Calculated properties

orthorhombic ordered Sc0.5Al0.5N (space group Pmmn), [100] axis strained by +3%, remaining dimensions unchanged
functional: HSE
calculated smallest direct gap: 2.091 eV